Computed values

Crystal & Symmetry & Case & Theory & Result \\
\hline
MgZn2SeTe2 & I-4m2 & - & PET-OMat-S+D3(BJ) (machine-learned potential) & formation energy -0.58 eV per atom \\
CaCN$_2$ (calcium cyanamide) & R$\bar{3}$m, No. 166 & +3% uniaxial strain along [0001] & r2SCAN & theoretical smallest direct gap 4.531 eV \\